Simulation summary

At the BLYP level, WC-type TaC shows a volume of the conventional unit cell of 24.04 Å³ and a number of atoms in the cell of 2. At the PBE+D3(BJ) level, HgPI (R3m) shows a unit-cell volume (hexagonal axes, Z = 3) of 275.4 Å³ and a volume per atom of 30.60 Å³.